{"formula": "AgCuF4", "sg": "C2/c", "xc": "r²SCAN", "valence-band hole effective mass at an angle of 6° to the reciprocal axis c* [m_0]": 4.1, "mh* (6° from a) [m_0]": 9.0, "hole mass along the b-axis [m_0]": 10}
{"formula": "Na8ZrSi6O18", "sg": "R-3m", "xc": "r²SCAN", "hole effective mass in the ab plane [m_0]": 12, "hole effective mass along [001] [m_0]": 18}
{"formula": "Li4Ce3Se8", "sg": "R-3m", "xc": "r2SCAN+rVV10", "hole effective mass in the ab plane [m_0]": 1.1, "hole effective mass along [001] [m_0]": 1.2}
{"formula": "Rb3K3Se4S2", "sg": "P-62m", "xc": "r2SCAN+rVV10", "hole effective mass in the ab plane [m_0]": 4.4, "hole effective mass along [001] [m_0]": 1.1}
{"formula": "H1 Te2 V1", "sg": "R3m", "xc": "r2SCAN+rVV10", "hole effective mass in the ab plane [m_0]": 0.59, "hole effective mass along [001] [m_0]": 1.8}
{"formula": "C2H4ONF", "sg": "P-1", "xc": "r2SCAN+rVV10", "hole effective mass at 17° from [011] [m_0]": 1.8, "hole effective mass at 5° from [11−1] [m_0]": 6.9, "hole effective mass at 28° from [1−10] [m_0]": 26}
{"formula": "Rb3LiCd2H8", "sg": "P-3m1", "xc": "r²SCAN", "hole effective mass in the ab plane [m_0]": 2.5, "hole effective mass along [001] [m_0]": 1.1}
{"formula": "Ba1 Cd1 La1 O6 Ta1", "sg": "Cm", "xc": "r²SCAN", "hole mass along the b-axis [m_0]": 0.86, "effective mass of holes at 4° to the c-axis [m_0]": 0.94, "hole eff. mass (4° from bc-plane normal) [m_0]": 23}